Computed values

| formula | symmetry | system | functional | remark | net magnetic moment μ [μ_B/atom] |
|---|---|---|---|---|---|
| Cs2Pd3US6 | Fmmm | - | r2SCAN+rVV10 | - | 0.17 |
| trigonal platinum titanium telluride PtTi$_{2}$Te$_{4}$ | P3 | - | r2SCAN+rVV10 | the magnetic order is undecided | 0.01 |
| tetragonal gadolinium bismuth oxide Gd$_{2}$BiO$_{2}$ | I4/mmm | +1% [001] uniaxial strain, lateral dimensions fixed | DFT (r2SCAN) | - | 2.80 |
| alpha-CdSO4 | - | - | rev-vdW-DF2 | - | 0.00 |